| formula | space group | system | measured | theory | mean-field estimate of the Curie point from Jij fitted to spin-configuration energies [K] | Curie-Weiss temperature from energy mapping [K] | spin-wave stiffness D from energy mapping [meV Å²] |
|---|---|---|---|---|---|---|---|
| VO2 | Pca21 | transition: Curie | VO2 (rutile, P42/mnm): Curie-Weiss temperature = -720 K (magnetic susceptibility) | r²SCAN+U fit to orders | 323 | 323 | 331 |